1. Na2NiV2O4F6·2H2O (P21/c): r²SCAN+U other spins edge below the valence band top 0.13 eV, other spins edge above the conduction band bottom 0.05 eV
2. CaGd₂B₁₀O₁₉ (#5): r2SCAN meta-GGA other spins edge below the valence band top 0.06 eV, other spins edge above the conduction band bottom 2.10 eV
3. SnRuIrO₆ (#102): r2SCAN meta-GGA other spins edge below the valence band top 0.26 eV, other spins edge above the conduction band bottom 0.06 eV
4. Mn₃Fe₂Sn(PO₄)₆ (#1): r²SCAN+U other spins edge below the valence band top 0.01 eV, other spins edge above the conduction band bottom 0.56 eV
5. KScPuBr6 (P-31c): r²SCAN+U other spins edge below the valence band top 3.75 eV, other spins edge above the conduction band bottom 0.29 eV
6. PdPtF₆ (#14): r2SCAN meta-GGA other spins edge below the valence band top 0.18 eV, other spins edge above the conduction band bottom 0.90 eV
7. Cs₂HgUCl₆ (#11): r²SCAN+rVV10 other spins edge below the valence band top 0.95 eV, other spins edge above the conduction band bottom 0.82 eV
8. Li₂Pb₂NpO₆ (#147): r²SCAN+rVV10 other spins edge below the valence band top 0.36 eV, other spins edge above the conduction band bottom 0.17 eV